First-principles data

Zn2SnSe4 (space group P-42m); GGA-PBEsol; volume per atom 24.7 Å3/atom
barium chromium fluoride (BaCrF$_{6}$) (space group C2/m); r2SCAN+U; Curie temperature 4.0 K; MFA critical temperature T$_{c}$ 5.5 K; Curie-Weiss temperature θ$_{CW}$ 5.5 K; magnon band width 2.7 meV; quadratic spin-wave dispersion coefficient 5.6 meV Å²; exchange stiffness 0.04 pJ/m
MnAs$_{4}$S$_{7}$ (space group C2/m); r2SCAN+rVV10; zz component of the Mn electric-field-gradient tensor in its principal axis system -1.87 ×10²¹ V/m²; manganese electric field gradient (EFG) asymmetry parameter 0.29; magnitude of C$_{Q}$(Mn) 15.0 MHz; frequency of the uppermost Mn NQR line 4.41 MHz
HgVO3 (space group P-1), electrons; r2SCAN+SOC; Seebeck coefficient α for a doping density of 1e+18/cm³ at 600 K -724 μV/K; Seebeck coefficient α for a doping density of 1e+19/cm³ at 600 K -526 μV/K; Seebeck coefficient α for a doping density of 1e+20/cm³ at 600 K -330 μV/K; Seebeck coefficient α for a doping density of 1e+21/cm³ at 600 K -147 μV/K